r2SCAN meta-GGA predicts that monoclinic Eu(SCN)2 [C2/c] has an EFG V_zz (Eu) of 12.3 ×10²¹ V/m², a η_Q(Eu) of 0.90, a magnitude of e²qQ/h at the Eu site of 268 MHz, a max. NQR freq. (Eu) of 72.1 MHz, an EFG V_zz (C) of -3.56 ×10²¹ V/m² and a η_Q(C) of 0.20. r2SCAN meta-GGA predicts that monoclinic ordered YGa0.5Al0.5 [P21/m] has an EFG V_zz (Ga) of -0.89 ×10²¹ V/m², a η_Q(Ga) of 0.74, a magnitude of e²qQ/h at the Ga site of 3.67 MHz, a max. NQR freq. (Ga) of 1.99 MHz, an EFG V_zz (Al) of 1.12 ×10²¹ V/m² and a η_Q(Al) of 0.54. r2SCAN meta-GGA predicts that rhombohedral K2Hg(SeO3)2 [R-3m] has an EFG V_zz (K) of 0.091 ×10²¹ V/m², a η_Q(K) of 0.00, a magnitude of e²qQ/h at the K site of 0.132 MHz, a max. NQR freq. (K) of 0.066 MHz, an EFG V_zz (Se) of -33.4 ×10²¹ V/m² and a η_Q(Se) of 0.00. r2SCAN meta-GGA predicts that CsYSiO4 [P21/m] has an EFG V_zz (Si) of -2.08 ×10²¹ V/m² and a η_Q(Si) of 0.57.